hexagonal BaCaGa2Si2 [P6_3/mmc] by r2SCAN meta-GGA -> position of the reflectivity dip 710 nm, reflectivity at the dip 33 %
orthorhombic Ca6Al2Bi [Immm] by r2SCAN meta-GGA -> position of the reflectivity dip 610 nm, reflectivity at the dip 48 %
HoAu2Si2 [I4/mmm] by r2SCAN meta-GGA -> position of the reflectivity dip 630 nm, reflectivity at the dip 47 %
orthorhombic Mg6Ni5 [Immm] by r2SCAN meta-GGA -> position of the reflectivity dip 480 nm, reflectivity at the dip 42 %
orthorhombic Ta6Nb5W [Immm] by r2SCAN meta-GGA -> position of the reflectivity dip 560 nm, reflectivity at the dip 45 %
monoclinic K2Tl(CO3)2 [C2/m] by r2SCAN meta-GGA -> position of the reflectivity dip 570 nm, reflectivity at the dip 7 %
tetragonal MgAg2In [P4/mmm] by r2SCAN meta-GGA -> position of the reflectivity dip 720 nm, reflectivity at the dip 70 %
SrAgGa2Al [I-4m2] by r2SCAN meta-GGA -> position of the reflectivity dip 740 nm, reflectivity at the dip 41 %
tetragonal AcCuSb2 [P4/nmm] by r2SCAN+rVV10 -> position of the reflectivity dip 720 nm, reflectivity at the dip 37 %
rhombohedral LaRhSi2 [R-3m] by r2SCAN meta-GGA -> position of the reflectivity dip 520 nm, reflectivity at the dip 38 %
cubic InIr4Te8 [F-43m] by r2SCAN+rVV10 -> position of the reflectivity dip 570 nm, reflectivity at the dip 36 %
orthorhombic Sr2AlSn2 [Ibam] by r2SCAN meta-GGA -> position of the reflectivity dip 400 nm, reflectivity at the dip 43 %
filled skutterudite PrOs4As12 by r2SCAN meta-GGA -> position of the reflectivity dip 530 nm, reflectivity at the dip 43 %
hexagonal YScB4 [P6/mmm] by r2SCAN meta-GGA -> position of the reflectivity dip 540 nm, reflectivity at the dip 33 %
Na3Tl5 [I4/mmm] by r2SCAN meta-GGA -> position of the reflectivity dip 460 nm, reflectivity at the dip 75 %
tetragonal BaSr3Nb4O12 [P4/mmm] by r2SCAN meta-GGA -> position of the reflectivity dip 510 nm, reflectivity at the dip 0.0 %
monoclinic Ca2HfZrAs4 [P2/m] by r2SCAN meta-GGA -> position of the reflectivity dip 440 nm, reflectivity at the dip 27 %
hexagonal Ca3AgSn3Bi2 [P-62m] by r2SCAN+rVV10 -> position of the reflectivity dip 670 nm, reflectivity at the dip 45 %
tetragonal Sr2Zn3AlSi4 [P-4m2] by r2SCAN meta-GGA -> position of the reflectivity dip 650 nm, reflectivity at the dip 46 %
rhombohedral Sr2Al2Br [R-3m] by r2SCAN+rVV10 -> position of the reflectivity dip 470 nm, reflectivity at the dip 36 %
rhombohedral BaAgAl2 [R-3m] by r2SCAN meta-GGA -> position of the reflectivity dip 430 nm, reflectivity at the dip 39 %
tetragonal ScHf2Ga9 [P4/mmm] by r2SCAN meta-GGA -> position of the reflectivity dip 600 nm, reflectivity at the dip 57 %
Sc6Ir5Cu [Immm] by r2SCAN meta-GGA -> position of the reflectivity dip 400 nm, reflectivity at the dip 30 %
Cu2RhSn [P4/mmm] by r2SCAN meta-GGA -> position of the reflectivity dip 510 nm, reflectivity at the dip 45 %